Q: What does r2SCAN+SOC give for electrons in triclinic SeS (space group P1)?
A: The S (900 K, doping 1e+18 cm⁻³) is -742 μV/K, the S (900 K, doping 1e+19 cm⁻³) is -544 μV/K, the S (900 K, doping 1e+20 cm⁻³) is -349 μV/K and the S (900 K, doping 1e+21 cm⁻³) is -173 μV/K.

Q: What does r2SCAN give for monoclinic GaZnLiRh (space group Pm) (1 + 1 superlattice)?
A: The average DOS within approximately ±0.4 eV of the Fermi level is 0.279 states/eV per atom.

Q: What does r2SCAN give for orthorhombic Al5Pd2Y (space group Immm)?
A: The reflectance at 450 nm is 63 %, the reflectance at 550 nm is 59 %, the reflectance at 633 nm is 55 % and the reflectance at 650 nm is 56 %.

Q: What does r2SCAN+U give for tetragonal TiMnSr2O6 (space group P4/mmm)?
A: The Sr root mean square displacement (1D RMSD) at 0 K is 0.039 Å, the Mn root mean square displacement (1D RMSD) at 0 K is 0.034 Å, the Ti root mean square displacement (1D RMSD) at 0 K is 0.037 Å and the O root mean square displacement (1D RMSD) at 0 K is 0.058 Å.

Q: What does r2SCAN give for rhombohedral In2Ir3Ti2 (space group R-3m)?
A: The maximum ρλ over the transport axes is 21.3 ×10⁻¹⁶ Ω m².

Task: estimate the r2SCAN result for monoclinic YTb2K3O6 (space group C2/m).
Answer: minimum Y–O interatomic distance 2.31 Å, minimum Tb–O interatomic distance 2.32 Å and minimum K–O interatomic distance 2.79 Å

Task: estimate the r2SCAN result for Y2MoN4 (space group P212121).
Answer: formation energy per atom -1.27 eV atom⁻¹

Q: What does PBEsol give for tetragonal LuLiO2 (space group I41/amd) (+1.5% biaxial strain in the (110) plane)?
A: The m_h* (harmonic average over directions) is 0.965 mₑ, the energy difference ΔE with respect to the unstrained lattice is 3.046 meV per atom and the average in-plane stress (σ_xx + σ_yy)/2 (tensile > 0) is 3.102 GPa.